First-principles data

| crystal | symmetry | experiment | theory | S_vib(50 K) [J/(mol K)] | S_vib(100 K) [J/(mol K)] | S_vib(200 K) [J/(mol K)] | S_vib(298 K) [J/(mol K)] | S_vib(600 K) [J/(mol K)] | S_vib(1000 K) [J/(mol K)] |
|---|---|---|---|---|---|---|---|---|---|
| manganese indium hafnium sulfide (MnInHfS3) | Cmcm, #63 | - | DFT (r2SCAN) | 36.0 | 85.2 | 162.6 | 216.0 | 316.8 | 391.8 |
| yttrium fluoride (YF3) | Pm-3m, #221 | YF3 (Pnma): standard entropy 88.7 J/(mol K) (298 K) | DFT (r2SCAN) | 15.6 | 43.6 | 89.6 | 122.8 | 187.6 | 237.2 |
| barium manganese tantalum oxide (Ba2MnTaO6) | I4/mmm, #139 | - | r²SCAN+U | 17 | 62 | 155 | 230 | 385 | 508 |
| silver scandium titanium sulfide (Ag2Sc2TiS6) | P-31m, #162 | - | DFT (r2SCAN) | 50 | 124 | 257 | 354 | 537 | 674 |
| CaYP7O20 | C2/c | - | DFT (r2SCAN) | 52 | 148 | 336 | 496 | 870 | 1201 |
| InF2 | C2/c | - | DFT (r2SCAN) | 14.4 | 37.2 | 72.9 | 98.1 | 147.3 | 184.8 |
| DyCo2B2 | I4/mmm | - | DFT (r2SCAN) | 6.5 | 26.0 | 67.0 | 102.0 | 177.5 | 238.5 |
| lanthanum molybdenum oxide (La3MoO6) | R-3, #148 | - | r²SCAN+U | 18 | 64 | 161 | 239 | 398 | 522 |
| rhombohedral Al8Mn5 | - | - | DFT (r2SCAN) | 16 | 77 | 217 | 326 | 540 | 702 |
| AuInSe2 | P42/m | - | r²SCAN+rVV10 | 45.6 | 88.0 | 146.0 | 183.6 | 252.0 | 302.8 |
| CdSTe4Zn4 | Imm2, #44 | - | r²SCAN+rVV10 | 67 | 164 | 306 | 399 | 569 | 696 |
| monoclinic B4O12PrSc3 | - | - | DFT (r2SCAN) | 18 | 70 | 194 | 306 | 568 | 796 |
| C6CoN6NaRb2 | P21/c, #14 | - | DFT (r2SCAN) | 62 | 152 | 296 | 406 | 629 | 810 |
| Ca3Cr3N5 | P-1 | - | DFT (r2SCAN) | 12 | 52 | 145 | 224 | 394 | 528 |
| CaFe2O12Si4 | C2, #5 | - | r²SCAN+U | 10 | 51 | 167 | 276 | 530 | 752 |
| zirconium nickel silicide (ZrNi2Si2) | I4/mmm, #139 | - | DFT (r2SCAN) | 6.0 | 30.5 | 82.0 | 122.5 | 203.0 | 265.5 |
| AgGaSe2 | P-4m2 | AgGaSe2 (I-42d): standard entropy 159.6 J/(mol K) (298 K, EMF) | r²SCAN+rVV10 | 32.8 | 71.2 | 127.6 | 164.8 | 232.8 | 283.6 |
| Mg6ZnMnO8 | P4/mmm | - | r²SCAN+U | 5 | 35 | 146 | 256 | 498 | 693 |
| titanium tin oxide (Ti3SnO8) | P2, #3 | - | DFT (r2SCAN) | 6 | 34 | 114 | 192 | 368 | 512 |
| Ba2ZnSbO6 | R-3m | - | DFT (r2SCAN) | 27 | 83 | 183 | 260 | 417 | 541 |
| sodium strontium palladium oxide (NaSr3PdO6) | R-3c, #167 | - | DFT (r2SCAN) | 15 | 64 | 169 | 254 | 428 | 564 |
| barium neodymium zinc oxide (BaNd2ZnO5) | I4/mcm, #140 | - | DFT (r2SCAN) | 18.9 | 69.3 | 163.8 | 235.8 | 378.9 | 490.5 |
| copper indium selenide (CuInSe2) | I-42m, #121 | CuInSe2 (I-42d): standard entropy 163 J/(mol K) (298 K, EMF) | r²SCAN+rVV10 | 32.4 | 72.0 | 128.8 | 165.6 | 233.6 | 284.4 |
| Cu2GeS4Sr | C2, #5 | - | DFT (r2SCAN) | 39.2 | 101.6 | 200.8 | 270.4 | 403.2 | 504.0 |
| Ni3Cr2O8 | C2221 | - | r²SCAN+U | 8 | 43 | 139 | 225 | 417 | 573 |
| zinc manganese chromium fluoride (ZnMnCr2F8) | C2/m, #12 | - | r²SCAN+U | 23 | 85 | 210 | 306 | 499 | 648 |
| CuK6O8Si2 | P-1, #2 | - | DFT (r2SCAN) | 41 | 136 | 301 | 425 | 682 | 887 |
| pyrite-type S2Zn | - | - | DFT (r2SCAN) | 7.8 | 27.3 | 62.7 | 88.2 | 137.7 | 175.2 |
| potassium dysprosium chloride (KDy2Cl7) | P21/c, #14 | - | r²SCAN+rVV10 | 58 | 145 | 282 | 373 | 543 | 669 |
| B6As | R-3m | - | DFT (r2SCAN) | 0.7 | 6.3 | 28.0 | 54.6 | 135.1 | 212.8 |
| palladium telluride (Pd20Te7) | R-3, #148 | - | DFT (r2SCAN) | 208 | 516 | 929 | 1188 | 1652 | 1995 |
| ZnCoON | P4/nmm | - | DFT (r2SCAN) | 6.0 | 21.2 | 54.4 | 83.2 | 144.0 | 193.2 |